1. Sr2Cu2SSeF2 [P4mm]: r²SCAN unit-cell volume (Z = 1) 139.7 Å³, volume per atom 17.46 Å³
2. HgZn2Te3 [Cc]: HSE unit-cell volume 742.6 Å³, number of atoms in the cell 24, volume per atom 30.94 Å³
3. Mn2NiSi [F-43m]: r²SCAN unit-cell volume 192.0 Å³, number of atoms in the cell 16
4. MnPoBr6 [P-31c]: r²SCAN+U+rVV10 unit-cell volume (16 atoms) 508.6 Å³
5. SrAgZnAl2 [Imm2]: r²SCAN unit-cell volume (Z = 2) 215.4 Å³, volume per atom 21.54 Å³
6. NbTi3Si3Ge [Pm]: PET-OMAD-S (machine-learned potential) unit-cell volume 118.9 Å³, number of formula units Z 1, volume per atom 14.86 Å³
7. Ru3Ni [P-6m2]: r²SCAN unit-cell volume (4 atoms) 51.54 Å³, volume per atom 12.89 Å³
8. Cs2InTiH6 [Fm-3m]: GGA-PBEsol unit-cell volume 686.5 Å³, number of formula units Z 4
9. ferroelectric sodium nitrite: AM05 unit-cell volume 112.2 Å³, number of atoms in the cell 8, volume per atom 14.02 Å³
10. AgFeF5 [P-1]: r²SCAN+U unit-cell volume 97.86 Å³, number of formula units Z 1
11. TiNbWN3 [P3m1]: revTPSS unit-cell volume 60.70 Å³, number of atoms in the cell 6
12. SrZrBi2 [R-3m]: PET-OMat-S (machine-learned potential) unit-cell volume (hexagonal axes) 389.8 Å³, number of atoms in the cell 12
13. Ni3CuSn2 [P6/mmm]: LDA unit-cell volume 90.33 Å³, number of formula units Z 1
14. Pu5AgHg2 [Cmmm]: r²SCAN unit-cell volume 423.2 Å³, number of formula units Z 2
15. Sr2ZrSnO6 [P4/mbm]: GGA-PBE unit-cell volume (Z = 2) 279.7 Å³, volume per atom 13.99 Å³
16. SrHgO2 [R-3m]: HSE unit-cell volume (hexagonal axes) 244.6 Å³, number of formula units Z 3
17. HfSn3O8 [Immm]: GGA-PBE unit-cell volume (24 atoms) 304.2 Å³
18. Ba3Ti2Te6 [I4/mmm]: MACE-MPA-0 (machine-learned potential) unit-cell volume (Z = 2) 804.6 Å³, volume per atom 36.57 Å³
19. zinc-blende SiGe [F-43m]: PW91 unit-cell volume 177.0 Å³, number of formula units Z 4
20. La2RuInO6 [I4/m]: r²SCAN unit-cell volume 264.6 Å³, number of atoms in the cell 20, volume per atom 13.23 Å³
21. HfCu3S4 [P-43m]: HSE unit-cell volume (8 atoms) 179.9 Å³
22. Ir2MnGe [Fm-3m]: r²SCAN unit-cell volume 224.5 Å³, number of formula units Z 4
23. WMoS4 [P-6m2]: GFN1-xTB (tight binding) (remark: doubtful: it relaxed to a cell whose proportions differ from the given one's by over 8%) unit-cell volume 103.8 Å³, number of formula units Z 1
24. GeSc2S2Te2 [I-4m2]: PET-MAD-S 1.6 (machine-learned potential) unit-cell volume (14 atoms) 355.1 Å³